Calculated properties

Formula & Symmetry & Case & Theory & E$_{surf}$ [J/m²] \\
\hline
NaMn3V4O12 & Im-3 & (211) surface & DFT-r2SCAN & 1.19 \\